At the MACE-MPA-0 (machine-learned potential) level, tetragonal AlRhCaSi2 (space group I-4m2, no. 119) shows a cell volume of 169.8 Å³, a number of atoms in the cell of 10 and a volume per atom of 16.98 Å³. According to r²SCAN, orthorhombic Sn2InPd8 (space group Immm, no. 71) has a cell volume (22 atoms) of 369.5 Å³.